First-principles data

MgSn2Pb2Se5 (space group Cm)
functional: GGA-PBEsol
unit cell volume (20 atoms): 522.6 Å³

HfSSe (space group Pnma)
functional: GGA-PBEsol
cell volume (Z = 4): 247.6 Å³
volume per atom: 20.63 Å³

Ti4ZnPt (space group Cmmm)
functional: GGA-PBEsol
cell volume V (12 atoms): 186.7 Å³

BiSeI (space group No. 62)
functional: PET-MAD-S 1.6 (machine-learned potential)
conventional cell volume: 419.9 Å³
number of formula units Z: 4

LiGeTe2 (space group No. 2)
functional: r²SCAN
volume of the conventional unit cell: 704.9 Å³
number of atoms in the cell: 24

Lu2Au2Sn (space group No. 136)
functional: r²SCAN
unit cell volume (Z = 4): 440.5 Å³
volume per atom: 22.02 Å³

TiZr2Zn3 (space group No. 123)
functional: r²SCAN+rVV10
cell volume V: 102.7 Å³
number of formula units Z: 1

NbAu5 (space group No. 65)
functional: mBEEF
unit cell volume (Z = 2): 204.7 Å³
volume per atom: 17.06 Å³